Computed values

1. B2 N1 P1 (space group Amm2): GFN1-xTB (tight binding) unit-cell volume 85.32 Å³, number of formula units Z 2
2. As1 Pd2 Sn1 (space group P21/c): r²SCAN+rVV10 volume of the conventional unit cell 290.1 Å³, number of formula units Z 4